Q: What does GFN1-xTB (tight binding) give for rhombohedral ZrSi₅N₈ in #166?
A: The unit cell volume (hexagonal axes) is 398.3 Å³ and the number of formula units Z is 3.

Task: estimate the hybrid DFT (HSE06) result for trigonal CaCu₂AgZn₂ in #164.
Answer: unit cell volume 107.5 Å³ and number of atoms in the cell 6

Q: What does r2SCAN+rVV10 give for cubic LiAg₃HfTe₄ in #215?
A: The unit cell volume (9 atoms) is 267.5 Å³.

Task: estimate the DFT (r2SCAN) result for tetragonal Pt₄GaSn in #123.
Answer: unit cell volume 107.6 Å³ and number of atoms in the cell 6

Q: What does r2SCAN+rVV10 give for orthorhombic ZnB₄Sb₃ in #63?
A: The unit cell volume (Z = 4) is 525.1 Å³.

Q: What does DFT (LDA) give for tetragonal Cd₃As₂ in #142?
A: The unit cell volume (Z = 32) is 3886 Å³.

Q: What does r2SCAN+U give for rhombohedral KNa₂CeBr₆ in #146?
A: The unit cell volume (hexagonal axes) is 1033 Å³ and the number of atoms in the cell is 30.

Task: estimate the DFT (r2SCAN) result for tetragonal TaAs in #109.
Answer: unit cell volume (Z = 4) 139.2 Å³

Q: What does r2SCAN+U give for orthorhombic LuCo₂CmO₆ in #26?
A: The unit cell volume (20 atoms) is 209.6 Å³.

Q: What does DFT (r2SCAN) give for orthorhombic Zn₃Se₂Te in #44?
A: The unit cell volume is 295.0 Å³ and the number of formula units Z is 2.

Q: What does MACE-MPA-0 (machine-learned potential) give for rhombohedral Pd₂Fe₃ in #166?
A: The unit cell volume (hexagonal axes) is 206.6 Å³ and the number of atoms in the cell is 15.

Q: What does r2SCAN+rVV10 give for hexagonal HfS₂ in #194?
A: The unit cell volume is 133.9 Å³ and the number of formula units Z is 2.

Task: estimate the MACE-MPA-0 (machine-learned potential) result for hexagonal CoTe in #194.
Answer: unit cell volume 70.73 Å³ and number of formula units Z 2

Task: estimate the r2SCAN+rVV10 result for Co2Zn3Sb4 in C2/m.
Answer: unit cell volume 727.9 Å³, number of formula units Z 4 and volume per atom 20.22 Å³

Q: What does PET-OMat-S (machine-learned potential) give for hexagonal WSi in #187?
A: The unit cell volume is 29.80 Å³ and the number of formula units Z is 1.

Q: What does GFN1-xTB (tight binding) give for SnSi7 in I-42m?
A: The unit cell volume is 366.7 Å³ and the number of atoms in the cell is 16.

Q: What does DFT (r2SCAN) give for hexagonal TiMoAlC in #186?
A: The unit cell volume is 107.0 Å³ and the number of formula units Z is 2.

Q: What does DFT (r2SCAN) give for monoclinic MgPd₄Sn in #12?
A: The unit cell volume (12 atoms) is 192.1 Å³.

Q: What does r2SCAN+rVV10 give for triclinic ZnInGaTe₂S₂ in #1?
A: The unit cell volume is 189.9 Å³, the number of formula units Z is 1 and the volume per atom is 27.13 Å³.

Task: estimate the hybrid DFT (HSE06) result for tetragonal CdPtPd₂ in #123.
Answer: unit cell volume 63.80 Å³ and number of formula units Z 1

Q: What does DFT (r2SCAN) give for hexagonal Mg₆CuGa₂ in #189?
A: The unit cell volume is 169.7 Å³ and the number of formula units Z is 1.

Q: What does r2SCAN+rVV10 give for monoclinic Cs₃As₁₁ in #5?
A: The unit cell volume is 1036 Å³, the number of atoms in the cell is 28 and the volume per atom is 36.99 Å³.

Q: What does DFT (PBEsol) give for orthorhombic Rb₄AuBr₃ in #65?
A: The unit cell volume is 644.2 Å³ and the number of atoms in the cell is 16.

Q: What does BLYP give for hexagonal SrNi₂Zn₃ in #191?
A: The unit cell volume is 105.5 Å³ and the number of formula units Z is 1.